[hybrid DFT (HSE06)] HfPSbZr (space group P-6m2, #187): volume of the conventional unit cell = 165.5 Å³, number of formula units Z = 2
[EAM (force field)] AlAu2Cu9 (space group P-3m1): unit cell volume = 158.7 Å³, number of atoms in the cell = 12
[hybrid DFT (HSE06)] As2Sr3 (space group P-3m1, #164) (remark: doubtful: it relaxed to a cell whose proportions differ from the given one's by over 8%): conventional cell volume = 168.7 Å³, number of atoms in the cell = 5
[DFT (PBEsol)] CdPbS2 (space group P3m1, #156): unit-cell volume (4 atoms) = 116.5 Å³